ZnAu$_2$La (space group Pnma, orthorhombic) by r2SCAN meta-GGA -> interband ε2 (0.5 eV) 83, interband ε2 (0.75 eV) 66, interband ε2 (1 eV) 46, interband ε2 (1.25 eV) 34, interband ε2 (1.5 eV) 28, interband ε2 (2 eV) 18
InPd$_8$Si$_2$ (space group C2/m, monoclinic) by r2SCAN meta-GGA -> electrons per atom (filled shells, Si 3p) 2.6, band centre from the Fermi level (filled shells, Si 3p) -4.56 eV
In$_2$CuGe$_2$N$_5$ (space group Pbcn, orthorhombic) by r2SCAN meta-GGA -> formation energy -0.1 eV/atom
P6$_3$/mmc Dy(10$\bar{1}$0) grown on Fm$\bar{3}$m BaTe(100) by r2SCAN+rVV10 -> shortest distance across 3.09 Å, interface dipole 0.889 eV